First-principles data

tetragonal La4RhAu (P4/mcc); r2SCAN; average volume of lanthanum atoms by Bader partitioning 29.4 Å^3; average volume of rhodium atoms by Bader partitioning 28.1 Å^3; average volume of gold atoms by Bader partitioning 32.0 Å^3
monoclinic CsSrNbSe4 (P21/m); r2SCAN+rVV10; average volume of cesium atoms by Bader partitioning 39.5 Å^3; average volume of strontium atoms by Bader partitioning 20.1 Å^3; average volume of niobium atoms by Bader partitioning 15.4 Å^3; average volume of selenium atoms by Bader partitioning 40.5 Å^3
monoclinic LaNbO4 (P2/c); r2SCAN; average volume of lanthanum atoms by Bader partitioning 17.5 Å^3; average volume of niobium atoms by Bader partitioning 9.7 Å^3; average volume of oxygen atoms by Bader partitioning 13.9 Å^3
BiAl2SbO8 (Cmmm); r2SCAN; average volume of bismuth atoms by Bader partitioning 12.0 Å^3; average volume of aluminum atoms by Bader partitioning 3.4 Å^3; average volume of antimony atoms by Bader partitioning 8.7 Å^3; average volume of oxygen atoms by Bader partitioning 12.6 Å^3
monoclinic ZrAsO4 (Cm); r2SCAN; average volume of zirconium atoms by Bader partitioning 10.3 Å^3; average volume of arsenic atoms by Bader partitioning 13.3 Å^3; average volume of oxygen atoms by Bader partitioning 15.9 Å^3
orthorhombic Sc3HfZr4 (Pmn21); r2SCAN; average volume of scandium atoms by Bader partitioning 14.7 Å^3; average volume of hafnium atoms by Bader partitioning 34.1 Å^3; average volume of zirconium atoms by Bader partitioning 27.7 Å^3
CaPd2Ag4 (I4/mmm); r2SCAN; average volume of calcium atoms by Bader partitioning 13.7 Å^3; average volume of palladium atoms by Bader partitioning 18.6 Å^3; average volume of silver atoms by Bader partitioning 19.6 Å^3
PbCdOCl2 (P21/c); r2SCAN; average volume of lead atoms by Bader partitioning 25.5 Å^3; average volume of cadmium atoms by Bader partitioning 17.0 Å^3; average volume of oxygen atoms by Bader partitioning 13.7 Å^3; average volume of chlorine atoms by Bader partitioning 29.3 Å^3